Within MACE-MPA-0+D3(BJ) (machine-learned potential), Bi₃Sb₃Se₂STe₆ in No. 8 is found to have a volume of the unit cell of 920.9 Å³, a number of atoms in the cell of 30 and a volume per atom of 30.70 Å³.
Within GGA-PBEsol, NiCu₅Pd₃ in No. 44 is found to have a volume of the unit cell of 223.1 Å³ and a number of atoms in the cell of 18.
RbCrCl₃ in No. 12 was studied in r2SCAN+U+rVV10, where its volume of the unit cell (Z = 4) equals 517.6 Å³.
Within SevenNet-0 (machine-learned potential), Al₅P₂BiSb₂ in No. 160 is found to have a unit cell volume (hexagonal axes, 30 atoms) of 794.4 Å³.
Within rigid-ion Morse (force field), cubic strontium stannate is found to have a cell volume of 67.32 Å³ and a number of formula units Z of 1.
Within HSE06 hybrid DFT, pyrochlore Tb₂Zr₂O₇ is found to have a volume of the unit cell (88 atoms) of 1155 Å³ and a volume per atom of 13.13 Å³.
Within r2SCAN+rVV10, Ca₂Mg₇NiTe₉ in No. 160 is found to have a cell volume V (hexagonal axes, Z = 3) of 1485 Å³.
Cu₂GaAlTe₄ in No. 82 was studied in PET-OMat-S (machine-learned potential), where its volume of the unit cell equals 449.5 Å³ and its number of formula units Z equals 2.
Within r2SCAN meta-GGA, Nb₃NiSi₃ in No. 12 is found to have a unit cell volume of 406.8 Å³, a number of atoms in the cell of 28 and a volume per atom of 14.53 Å³.
Ba₃HgN₂O in No. 123 was studied in HSE06 hybrid DFT, where its unit-cell volume equals 161.4 Å³ and its number of atoms in the cell equals 7.
Within GGA-PBEsol, Sc₅Ga₄ in No. 12 is found to have a cell volume (Z = 2) of 342.2 Å³.
Zn₂SeTe in No. 156 was studied in PET-OMat-S (machine-learned potential), where its unit-cell volume equals 106.4 Å³ and its number of formula units Z equals 1.
TiS in I41md was studied in GFN1-xTB (tight binding), where its unit cell volume (8 atoms) equals 126.7 Å³ and its volume per atom equals 15.84 Å³.
zirconium carbosulfide MAX phase in No. 194 was studied in GGA-PBEsol, where its volume of the conventional unit cell equals 120.2 Å³, its number of atoms in the cell equals 8 and its volume per atom equals 15.03 Å³.
Cu₄Cd₂HfSnS₈ in No. 38 was studied in r2SCAN meta-GGA, where its volume of the unit cell (32 atoms) equals 676.3 Å³.
Within r2SCAN meta-GGA, rhodium(III) phosphate (RhPO₄) in No. 63 is found to have a unit cell volume (24 atoms) of 255.4 Å³.
PbSnSe₂ in No. 31 was studied in r2SCAN+rVV10, where its cell volume equals 223.9 Å³ and its number of formula units Z equals 2.
La₂Zn₂Al₄SiGe in No. 38 was studied in GGA-PBEsol, where its cell volume V equals 384.1 Å³ and its number of atoms in the cell equals 20.
ZnIn₂GeO₆ in No. 146 was studied in r2SCAN meta-GGA, where its volume of the conventional unit cell (hexagonal axes) equals 337.1 Å³ and its number of formula units Z equals 3.
SnNbO₃ in No. 2 was studied in r2SCAN+rVV10, where its unit cell volume (Z = 2) equals 160.4 Å³.
Within r2SCAN meta-GGA, Rb₄AuO₄ in No. 87 is found to have a unit-cell volume (Z = 2) of 379.4 Å³.
Ba2PbUO6 in Fm-3m was studied in MACE-MPA-0 (machine-learned potential), where its cell volume V (40 atoms) equals 749.9 Å³.
Cs2TlAsO3 in R3m was studied in r2SCAN meta-GGA, where its volume of the unit cell (hexagonal axes) equals 535.5 Å³ and its number of formula units Z equals 3.
In₄AsP₃ in No. 215 was studied in GGA-PBE, where its cell volume equals 217.7 Å³ and its number of formula units Z equals 1.
TaNbGe in No. 69 was studied in optB86b-vdW, where its unit-cell volume equals 403.7 Å³ and its number of formula units Z equals 8.
Within SevenNet-l3i5 (machine-learned potential), CaMg₃O₈ in No. 148 is found to have a volume of the unit cell (hexagonal axes, Z = 3) of 380.9 Å³.
Within BEEF-vdW, Zr₃STe₃Se₂ in No. 1 is found to have a cell volume V of 271.9 Å³ and a number of formula units Z of 1.
Within r2SCAN meta-GGA, Zr4GaCdC2 in P-6m2 is found to have a unit cell volume of 141.6 Å³ and a number of formula units Z of 1.
TlCuFe₂Se₂S₂ in No. 3 was studied in r2SCAN meta-GGA, where its volume of the conventional unit cell equals 202.2 Å³, its number of formula units Z equals 1 and its volume per atom equals 25.27 Å³.
Within GGA-PBEsol, Sr₄Ag₂Cu₂Bi₃As in No. 44 is found to have a unit-cell volume (Z = 2) of 644.6 Å³.
Within HSE06 hybrid DFT, Co₉AuSn₂ in No. 164 (remark: doubtful: the cells may be in different spin or electronic states, so their differences needn't come from the stated change) is found to have a cell volume V (Z = 1) of 171.2 Å³.
magnesium telluride (MgTe) in No. 194 was studied in r2SCAN+rVV10, where its cell volume equals 208.0 Å³ and its number of atoms in the cell equals 8.